Simulation summary

Calculations on the hydrogen interstitial in dysprosium aluminum chloride (DyAl₃Cl₁₂) [P3₁12] with DD-RSH-CAM (remark: 4f levels left out) yield a transition level ε(-1/+1) measured from the VBM of 4.43 eV and a transition level ε(-1/+1) measured down from the CBM of 3.77 eV. Calculations on V2FeGa [F-43m] with r2SCAN yield a V 3d PDOS at E_F (states/eV/V atom) of 0.12, a Fe 3d PDOS at E_F (states/eV/Fe atom) of 0.18, a Ga 4s PDOS at E_F (states/eV/Ga atom) of 0.005 and a Ga 4p PDOS at E_F (states/eV/Ga atom) of 0.018. Calculations on gold tin antimonide (AuSnSb) [P4/nmm] with PET-MAD-S 1.6 (machine-learned potential) yield a volume of 26.0 Å^3/atom. With r2SCAN, we obtain for ZnSiAsP [I2₁2₁2₁] (remark: signs depend on the cell's orientation) a r63 of 2.40 pm/V, a r41 of 2.39 pm/V and a r52 of 2.31 pm/V. With HSE06, we obtain for a (1-10)-oriented Ag₂AsPSe₄ surface [P1] (top layer Se, then P, Se and Ag, from the bulk band edges) a conduction band minimum below the vacuum level of 4.54 eV. With r2SCAN, we obtain for strontium aluminum sulfide (SrAl₄S₇) [Pmn2₁] (temp. 300 K) a median heat-carrier MFP of 2.7 nm, a median v_g of heat-carrying phonons of 1.7 km s⁻¹ and a median lifetime of heat-carrying phonons of 1.9 ps. Calculations on In2Sn7 [P-31m] with PBEsol yield a volume of 26.4 Å^3/atom. Calculations on electrons in MoSeS [P-6m2] with HSE06+SOC yield an absolute Seebeck coefficient S(T = 300 K) at doping level N = 1e+18 cm⁻³ of -521 μV/K, an absolute Seebeck coefficient S(T = 300 K) at doping level N = 1e+19 cm⁻³ of -323 μV/K, an absolute Seebeck coefficient S(T = 300 K) at doping level N = 1e+20 cm⁻³ of -131 μV/K and an absolute Seebeck coefficient S(T = 300 K) at doping level N = 1e+21 cm⁻³ of -18 μV/K. Calculations on AgAuSn₂ intermetallic [P4/mmm] with r2SCAN yield a lowest Γ-point phonon frequency excluding acoustic modes (imaginary reported as negative) of 13.83 1/cm. Calculations on Ag3AsSe4 [Pmn21] with r2SCAN+rVV10 yield a V_zz at the As nucleus of 0.45 ×10²¹ V/m², an asymmetry parameter of the electric field gradient at As of 0.80, an absolute value of the nuclear quadrupole coupling constant of arsenic of 3.36 MHz and a highest As NQR frequency of 1.85 MHz. With AMSET without the carriers' screening of phonons (r2SCAN's bands fitted to HSE06's, with spin-orbit coupling), we obtain for BaGe₂As₂ [P4₂mc] (temperature: 300, bands: hse06, carriers: electrons, doping: 19) a Seebeck coefficient calculated with AMSET at 300 K and an electron concentration of 10¹⁹ cm⁻³ of -258 μV/K, a maximum n-type power factor at 300 K (AMSET) of 14.0 μW/(cm K²), a peak n-type thermoelectric power factor S²σ at 300 K along the most favorable axis, from AMSET of 17.3 μW/(cm K²), a best-to-worst-axis S²σ ratio at 300 K from AMSET, at the electron concentration that maximizes the best-axis S²σ of 2.3 and a ZT at optimal n-type doping (T = 300 K, assumed κ_L) of 0.33. Calculations on Pr₃Tl intermetallic [Pm-3m] with r2SCAN yield a Pr 5d PDOS at E_F (states/eV/Pr atom) of 1.11, a Tl 6s PDOS at E_F (states/eV/Tl atom) of 0.005 and a Tl 6p PDOS at E_F (states/eV/Tl atom) of 0.47. Calculations on holes in Ge-fresnoite (TiBa₂Ge₂O₈) [P4bm] with r2SCAN+SOC yield a (PF/τ)_max (300 K) of 18 ×10¹⁰ W/(m K² s), a (PF/τ)_max (600 K) of 20 ×10¹⁰ W/(m K² s) and a (PF/τ)_max (900 K) of 19 ×10¹⁰ W/(m K² s). Calculations on indium hafnium telluride (InHfTe₂) [P-3m1] with r2SCAN+rVV10 yield an elastic constant C11 of 74.6 GPa, an elastic constant C12 of 23.9 GPa, an elastic constant C13 of 21.7 GPa, an elastic constant C33 of 61.7 GPa, an elastic constant C44 of 16.3 GPa and an elastic constant C14 of -4.5 GPa. Calculations on cesium potassium rhenium fluoride (CsKReF₆) [P-31c] with r2SCAN yield an absolute value of the nuclear quadrupole coupling constant of potassium of 3.16 MHz, a highest K NQR frequency of 1.58 MHz, a V_zz at the Re nucleus of 2.76 ×10²¹ V/m², an asymmetry parameter of the electric field gradient at Re of 0.00, an absolute value of the nuclear quadrupole coupling constant of rhenium of 129 MHz and a highest Re NQR frequency of 38.8 MHz. With r2SCAN+SOC, we obtain for CrMn₂Ru intermetallic [P4/mmm] an orbital moment per Ru atom (M ∥ c) of -0.016 Bohr magnetons and a ruthenium orbital moment m_orb for S ∥ a of -0.023 Bohr magnetons. Calculations on Fe₂GeS₄ [P-42m] with r2SCAN+rVV10 yield a calculated lowest direct bandgap of 0.59 eV. When Fe2GeS4 (Pnma) is measured, the band gap is 1.36 eV (direct). With HSE06+SOC, we obtain for HfIr3B4 [P63/m] a S (undoped, 300 K) of 8 μV/K, a S (undoped, 600 K) of 6 μV/K and a S (undoped, 900 K) of 2 μV/K. Calculations on MgRb₂I₂Cl₂ [I4/mmm] with r2SCAN+rVV10 yield a m* of holes parallel to the (001) plane of 2.0 m_e and an effective hole mass along the crystallographic c axis of 2.9 m_e. With r2SCAN, we obtain for CuNpPO [P4/nmm] a Np 6d PDOS at E_F (states/eV/Np atom) of 0.006, a Np 5f PDOS at E_F (states/eV/Np atom) of 0.21, a Cu 3d PDOS at E_F (states/eV/Cu atom) of 0.014, a P 3p PDOS at E_F (states/eV/P atom) of 0.029 and an O 2p PDOS at E_F (states/eV/O atom) of 0.003. Calculations on scandium hafnium nitride (Sc₃Hf₅N₈) [R-3m] with Meep, on r2SCAN yield a wire grid polarizer contrast ratio at 248 nm of 19.9 dB and a transmission of the wire grid at 248 nm of 54 %. Calculations on MoNi5Zn4 [P4/mmm] with r2SCAN yield an average net Bader charge per Mo atom of 0.50 e, an average net Bader charge per Ni atom of -0.28 e and an average net Bader charge per Zn atom of 0.22 e. With PBEsol+D3(BJ), we obtain for rubidium sodium sulfide (RbNaS) [P4/nmm] (+1% uniaxial deformation along [001]) a calculated band gap of 2.56 eV. Calculations on BaNiAl₄ intermetallic [Cmcm] with r2SCAN yield a bulk modulus K of 60 GPa.